Computed values

We ran r²SCAN+rVV10 on amorphous Ta0.65Zr0.27Si0.08O2.325 (remark: a learned potential made the glass) and found that its vibrational entropy at 300 K is 2.35 k_B per atom and its vibrational zero-point energy is 73.4 meV per atom.
When amorphous Fe0.69Nb0.18B0.13 is calculated with r2SCAN (remark: a learned potential made the glass), the vibrational entropy at 300 K is 3.32 k_B per atom and the vibrational zero-point energy is 43.0 meV per atom.